SCAN+rVV10 gives MnCo$_3$Ga$_4$ in P4/mmm a net magnetic moment of 4.69 μB/formula unit.

DFT (r2SCAN) gives TiFeAs in Pnma a net magnetic moment of 0.00 μB/formula unit.

DFT (r2SCAN) predicts that MnPd$_5$Ni$_6$ in Pmm2 (remark: another spin order may be lower) has a net magnetic moment of 9.91 μB/formula unit.

HSE06+D3 gives Ge2H in R-3m a net magnetic moment of 0.00 μB/formula unit.